First-principles data

Sr2VF7 (No. 14); r2SCAN+U; electron effective mass along b 23 m₀; effective mass of electrons at an angle of 6° to the normal of the ab plane 40 m₀
sanguite (potassium copper trichloride); r2SCAN+rVV10; effective mass of electrons at an angle of 8° to the normal of the ab plane 2.5 m₀; electron effective mass along b 37 m₀
β-BaHf(PO4)2; r2SCAN meta-GGA; in-plane (ab) electron effective mass 0.66 m₀; electron effective mass along c 1.4 m₀
NaSrBiSe3 (No. 11); r2SCAN+rVV10; electron effective mass along b 0.16 m₀; electron effective mass along a direction 10° from [100] 0.89 m₀; effective mass of electrons at an angle of 10° to the normal of the ab plane 1.3 m₀